Computed values

Formula; Space group; Functional; Result
Heusler Mn2VGa; Fm-3m; GGA-PBE; volume of the conventional unit cell (Z = 4) 196.8 Å³
Y2VPO8; I-4m2; GGA-PBEsol; "unit cell volume 300.9 Å³; number of formula units Z 2"